crystal	symmetry	method	result
PtAgRu6	P2/m	HSE06	conventional cell volume 111.6 Å³; number of formula units Z 1
ScHI2	R3m	rVV10	volume of the unit cell (hexagonal axes) 290.9 Å³; number of formula units Z 3; volume per atom 24.24 Å³
orthorhombic MoCo₂Nb₂Ta	Cmmm, no. 65	HSE06	unit cell volume 176.3 Å³; number of atoms in the cell 12; volume per atom 14.69 Å³
rhombohedral ZnAg₄Mg₂Ba	R3̄m, no. 166	r²SCAN	unit cell volume (hexagonal axes) 544.4 Å³; number of atoms in the cell 24; volume per atom 22.68 Å³
monoclinic Cr₅Se₈	C2/m, no. 12	r²SCAN	volume of the unit cell (26 atoms) 532.5 Å³
A15 PtMo₃	Pm3̄n, no. 223	HISS	unit cell volume (8 atoms) 120.9 Å³; volume per atom 15.11 Å³
trigonal AlKTe₂	P3m1, no. 156	PBEsol	volume of the unit cell (4 atoms) 153.0 Å³
tetragonal CuPdV₃	I4mm, no. 107	MACE-MPA-0 (machine-learned potential)	conventional cell volume 134.9 Å³; number of atoms in the cell 10
tetragonal Au₂Cs₂I₅Cl	I4mm, no. 107	MACE-MPA-0 (machine-learned potential)	unit cell volume 878.5 Å³; number of formula units Z 2; volume per atom 43.93 Å³
2H-VS2	P63/mmc	HSE06+D3(BJ)	unit cell volume 97.95 Å³; number of formula units Z 2
trigonal Cd₂SeTe	P3m1, no. 156	bond-order (force field)	cell volume V (4 atoms) 122.7 Å³
hexagonal Fe₄TbB	P6/mmm, no. 191	PBE	unit-cell volume (Z = 2) 156.2 Å³
monoclinic Zn₃Cd₂Se₂Te₃	Cm, no. 8	HSE06	cell volume V 578.6 Å³; number of formula units Z 2
Ta2ZrWC3	R3m	PET-OMat-S (machine-learned potential)	cell volume (hexagonal axes, Z = 3) 265.3 Å³; volume per atom 12.64 Å³
trigonal ZrWS₂Se₂	P3m1, no. 156	HSE06+D3(BJ)	unit cell volume (Z = 1) 119.7 Å³; volume per atom 19.94 Å³
BaIrF6	R-3m	optPBE-vdW	conventional cell volume (hexagonal axes, Z = 3) 364.4 Å³